Computed values

YMgNi10 in Pmmm by r²SCAN + spin-orbit coupling → anisotropy constant K 0.52 MJ/m³, E_MAE 0.050 meV per magnetic atom, anisotropy field Ba 3.9 T, κ (magnetic hardness) 2.43, upper limit of the energy product 22 kJ/m³, μ₀M_spin 0.33 T
Ba2AuGaTe5 in Cmc21 by r²SCAN+rVV10 → zz component of the Ga electric-field-gradient tensor in its principal axis system -1.93 ×10²¹ V/m², ηQ(Ga) 0.30, magnitude of the Ga quadrupole coupling constant 7.97 MHz, highest Ga NQR frequency 4.04 MHz
Pnma Sb2Se3(100) on I-4 Cu2ZnGeTe4(001) by r²SCAN+rVV10 with HSE06 band edges → valence band offset Ev(Sb2Se3) − Ev(Cu2ZnGeTe4) -1.04 eV, conduction band offset Ec(Sb2Se3) − Ec(Cu2ZnGeTe4) -0.09 eV
Ni7AsP2 in I4/mmm, no. 139 by r2SCAN → density 7.93 g/cm^3, energy above the convex hull of competing phases 33 meV atom⁻¹, cohesion energy 4.59 eV atom⁻¹, electronic DOS g(EF) 0.73 per eV per atom
rhombohedral LiNbO3 (11-20) deposited on cubic Ni (100) by r²SCAN+rVV10 (remark: it rests on a soft mode; an idealized interface; this method failed its lab check) → ion-relaxed inverse interfacial capacitance Ci⁻¹ -0.1 m²/F, interface contribution to EOT (relaxed ions) 0.0 Å
tristrontium aluminate(101) surface in I4/mmm, no. 139, 11.0 Å thick by HSE06 → avg. NN distance rNN 2.019 Å, distance between the top and bottom atomic planes of the slab 10.69 Å, minimum distance between any two atoms 1.743 Å
TiNb2Sb in P42/mmc, no. 131 by r²SCAN+SOC → DOS within ~0.4 eV of EF 1.013 states/eV per atom
Mn3Au5 in C2/m, no. 12 by r2SCAN → Mn 3d electron count per atom (filled states) 5.5, manganese 3d band centre (filled states only, Fermi level at zero) -3.55 eV, Au 5d electron count per atom (filled states) 9.7, gold 5d band centre (filled states only, Fermi level at zero) -4.93 eV
Ta2WS4Te2 in P3m1, no. 156 by r²SCAN+rVV10 → DOS within ~0.2 eV of EF 0.722 states/eV per atom
gamma-titanium aluminide by EAM (force field) (remark: without LO-TO splitting) → highest-frequency Γ mode without LO–TO splitting 288 cm⁻¹
Y5Si3 in P63/mcm by PBE+D3 → heat of formation -0.8 eV atom⁻¹
Ca5Se4S in Immm, no. 71 by r²SCAN+rVV10 → me*[010] 0.39 m_0, effective mass of electrons along the crystallographic a axis 0.41 m_0, electron effective mass along the c axis 0.43 m_0
ScCu2Zn2 in P21/m, no. 11 by r2SCAN → ε″ (interband, 3 eV) 11, ε″ (interband, 5 eV) 8.4
K2TaF7 in Pnma by r2SCAN → mh* along b 13 m_0
MnNiPtAl in F-43m by r2SCAN → density of states at the Fermi level 0.61 per eV per atom
Ag6InGa8 in R-3 by r2SCAN → ε″ (interband, 0.5 eV) 149, ε″ (interband, 0.75 eV) 100, ε″ (interband, 1 eV) 71, ε″ (interband, 1.25 eV) 52, ε″ (interband, 1.5 eV) 42, ε″ (interband, 2 eV) 26
melt-quenched amorphous Si0.53B0.36Zr0.11O1.82 by r²SCAN+rVV10 (remark: a learned potential made the glass; the cells have voids; this method failed its lab check; its conductivities tend to be low) → thermal conductivity at 100 K from Allen-Feldman theory 0.377 W/(m·K), thermal conductivity at 150 K from Allen-Feldman theory 0.506 W/(m·K), thermal conductivity at 200 K from Allen-Feldman theory 0.597 W/(m·K), thermal conductivity at 250 K from Allen-Feldman theory 0.665 W/(m·K), thermal conductivity at 400 K from Allen-Feldman theory 0.792 W/(m·K), thermal conductivity at 500 K from Allen-Feldman theory 0.842 W/(m·K)
CuMg2O3 in C2/m, no. 12, 300 K by r2SCAN → frequency below which phonons contribute 50% of κL in 100 nm grains 150 cm⁻¹, frequency below which phonons contribute 90% of κL in 100 nm grains 398 cm⁻¹
Ba3In2NpO9 in P-3m1, no. 164 by r²SCAN+U → cell volume per atom 15 Å3/atom
scandium(III) sulfide in C2/m, no. 12 by r2SCAN → electron effective mass 0.50 m_0
CaIn2F6 in C2/c, no. 15 by HSE06 → calculated bandgap energy 4.0 eV
Sr3AgSbO6 in R-3c, no. 167, hole-type charge carriers by r²SCAN + spin-orbit coupling (remark: The holes are so heavy that they may hop rather than move in bands, which the calculation assumes) → thermopower at 300 K for a doping level of 1e+18 cm⁻³ 744 μV/K, thermopower at 300 K for a doping level of 1e+19 cm⁻³ 546 μV/K, thermopower at 300 K for a doping level of 1e+20 cm⁻³ 348 μV/K, thermopower at 300 K for a doping level of 1e+21 cm⁻³ 156 μV/K
SrZn2O3 in Immm by r²SCAN with the gap of HSE06, with independent particles → highest principal refractive index n_max (λ → ∞) 1.97, effective single-oscillator energy 8.9 eV
melt-quenched amorphous Ag0.05Sb0.25Te0.2Se0.5 by r²SCAN+rVV10 (remark: a learned potential made the glass) → density 5.44 g/cm^3